DFT results

MACE-MPA-0 (machine-learned potential) run on Nb2CN in Imm2 finished: unit cell volume (Z = 2) = 90.76 Å³, volume per atom = 11.34 Å³